compound; space group; case; method; result
Fm-3m Cu(111) on P-3m1 ZrS2(0001); -; -; r²SCAN+rVV10; "shortest nearest-neighbour distance across the interface 2.25 angstrom; interface dipole potential -0.339 eV"
AcTe3; Cmcm; -; r²SCAN+rVV10, from the Fermi surface; average Drude plasma frequency 5.74 eV
HfTaC2(001) slab; P4/mmm; TaC termination above HfC; r2SCAN; vacuum work function 3.56 eV
Y2MoCrSi2C(001) slab; Cm; Si termination above Y and Mo; r2SCAN; vacuum work function 3.62 eV
In3PO4; P63; Sn on the In site, growth conditions most conducive to defect formation; r²SCAN with HSE06 band edges; "defect formation energy ΔH_D,q (q = +1, E_F = E_V) 0.37 eV; defect formation energy ΔH_D,q (q = -1, E_F = E_V) 1.97 eV"
Sr2CaYTe4; P2/m; -; r²SCAN+rVV10; "plasma frequency ω_p 3.04 eV; rms band velocity at the Fermi level 6.43 ×10⁵ m/s; resistivity–mean free path product (ρλ) 34.9 ×10⁻¹⁶ Ω m²; minimum plasma energy ħω_p 2.86 eV; max. plasma freq. 3.29 eV; product of bulk resistivity and mean free path (ρ_0λ) along the optimal axis 31.1 ×10⁻¹⁶ Ω m²"
Mg2NbVO6; R3; -; r²SCAN+U and HSE06; "highest electromechanical coupling k² in the thickness-shear mode 1.9 %; highest e_31,f under substrate clamping 1.06 C m⁻²; maximum thin-film energy harvesting figure of merit 4.8 GPa"
Ni2Rh3; C2/m; -; r²SCAN with spin–orbit coupling; orbital moment μ_L of Ni for b-axis magnetisation 0.057 Bohr magnetons